crystal	space group	theory	cell volume V (Z = 2) [Å³]
PdNiSi2	Pmc21	PET-OMat-S (machine-learned potential)	108.4